Formula  Space group  Case  Method  Remark  Result
C2H6FeO6  P21/c, #14  -  HSE06  -  calculated smallest valence-to-conduction band separation at the same k-point 3.60 eV
Rb3YNp2S6  C2/m, #12  -  r2SCAN+rVV10  -  Rb 4p PDOS per atom integrated over occupied states 6.0; VBM-referenced center of mass of the occupied Rb 4p partial DOS -11.94 eV; Y 4d PDOS per atom integrated over occupied states 1.7; Np 6d PDOS per atom integrated over occupied states 1.9; Np 5f PDOS per atom integrated over occupied states 4.2; VBM-referenced center of mass of the occupied Np 5f partial DOS -0.70 eV
tetragonal yttrium disilicide (001) on molybdenum diselenide (0001)  -  -  r2SCAN+rVV10  -  smallest cross-interface atomic separation 3.06 Å; interfacial dipole energy 0.07 eV
Ag4InF7  P-1, #2  -  r²SCAN  -  zz component of the In electric-field-gradient tensor in its principal axis system -5.15 ×10²¹ V/m²; η of the EFG at In 0.98; magnitude of e²qQ/h at the In site 96.2 MHz; highest-frequency In NQR line 14.7 MHz
DyCuAs2  P4/nmm, #129  -  r²SCAN  -  nearest-neighbour bond length d(Cu–As) 2.49 Å; shortest As–As distance 2.74 Å; nearest-neighbour bond length d(Dy–As) 2.93 Å
NbNi5  F-43m  at 3 GPa  TM  -  volume 11.4 Å3/atom
Ag2MgGeSe4  I-42m, #121  temperature: 900, bands: hse06, carriers: holes, doping: 19  strained cells' stresses (r2SCAN)  -  longitudinal modulus C_L as entered in AMSET 71 GPa
yttrium orthovanadate (110)/bismuth (0001) interface  -  -  r2SCAN+rVV10  this method failed a lab check: a work of adhesion's change between two substrates  ideal work of separation 0.250 J m-2; min(W_sep, 2γ_metal) 0.251 J m-2; equilibrium wetting angle θ_eq 101 degrees
ZrCuZn2  F-43m, #216  -  r²SCAN  -  formation enthalpy -0.24 eV atom⁻¹
In2CrF5  C2/m, #12  -  r2SCAN + spin-orbit coupling  -  magnetocrystalline anisotropy coefficient 0.011 MJ/m³; magnetic anisotropy ΔE 0.0090 meV per magnetic atom
Cr2FeP3  P21/c  double counting: fixed, bands: pbesol, kelvin: 600  PBEsol+DMFT at 600 K with a fixed double counting, paramagnetic  -  band gap of the paramagnetic state from DMFT 0.0 eV; DMFT quasiparticle mass enhancement m*/m_b 2.24; DMFT Sommerfeld coefficient per mole of formula units 43.9 mJ/(mol K²); max. long-lived local moment m_z (DMFT, PM phase) 1.22 μB; largest instantaneous local magnetic moment along one axis from DMFT 2.25 μB
ordered MgTe0.2Se0.8  I-4, #82  -  r²SCAN  -  formation enthalpy -1.38 eV atom⁻¹
Cu3Ga  P63/mmc, #194  -  r²SCAN  -  bare plasma frequency ω_pl 8.08 eV; root mean square (RMS) electron velocity on the Fermi surface 10.1 ×10⁵ m/s; product of electrical resistivity ρ and carrier mean free path λ 8.06 ×10⁻¹⁶ Ω m²; minimum plasma energy ħω_p 7.60 eV; largest principal value of ω_p 8.97 eV; ρ × λ (best axis) 6.69 ×10⁻¹⁶ Ω m²
MgZn6Te7  R3m  +2.25% biaxial strain in the (11-20) plane  PET-OMat-S (machine-learned potential)  -  volume 31.2 Å3/atom
Na2Mn3O7  P-1, #2  -  r2SCAN+U  -  nearest-neighbour bond length d(Mn–O) 1.83 Å; nearest-neighbour bond length d(Na–O) 2.21 Å
PdTh2Se4  Fdd2, #43  -  r2SCAN+rVV10  -  average Pd Bader charge -0.26 e; average Th Bader charge 2.20 e; average Se Bader charge -1.04 e